Sc<sub>2</sub>Cu<sub>2</sub>Zn<sub>15</sub> in R-3m | r2SCAN meta-GGA | quadrupole coupling size (Cu) 8.05 MHz | highest NQR line (Cu) 4.02 MHz
NaCrPu<sub>2</sub>N<sub>4</sub> in Cmcm | r2SCAN meta-GGA | quadrupole coupling size (Cr) 28.8 MHz | highest NQR line (Cr) 14.9 MHz
VO(AsO<sub>4</sub>) in P2<sub>1</sub>/c | r2SCAN meta-GGA | quadrupole coupling size (As) 23.6 MHz | highest NQR line (As) 13.6 MHz
RbCaScBr<sub>6</sub> in P-31c | r2SCAN+rVV10 | quadrupole coupling size (Ca) 0.430 MHz | highest NQR line (Ca) 0.092 MHz | field gradient Vzz (Sc) -0.41 ×10²¹ V/m² | field gradient's asymmetry (Sc) 0.00 | quadrupole coupling size (Sc) 2.19 MHz | highest NQR line (Sc) 0.468 MHz
Cu<sub>2</sub>ZnSnTe<sub>3</sub>Se in Cm | r2SCAN+rVV10 | quadrupole coupling size (Zn) 1.99 MHz | highest NQR line (Zn) 0.589 MHz | field gradient Vzz (Sn) 2.60 ×10²¹ V/m² | field gradient's asymmetry (Sn) 0.65 | field gradient Vzz (Se) 22.6 ×10²¹ V/m² | field gradient's asymmetry (Se) 0.39
CrAm<sub>2</sub>SbO<sub>7</sub> in Imma | r2SCAN+U | quadrupole coupling size (Sb) 156 MHz | highest NQR line (Sb) 45.9 MHz
LaZrNi<sub>2</sub>P<sub>2</sub> in P-3m1 | r2SCAN meta-GGA | quadrupole coupling size (Zr) 2.21 MHz | highest NQR line (Zr) 0.664 MHz | field gradient Vzz (Ni) 2.99 ×10²¹ V/m² | field gradient's asymmetry (Ni) 0.00 | quadrupole coupling size (Ni) 11.7 MHz | highest NQR line (Ni) 5.86 MHz
Cs2EuV4O12 in P4/mmm | r2SCAN meta-GGA | quadrupole coupling size (V) 4.75 MHz | highest NQR line (V) 0.919 MHz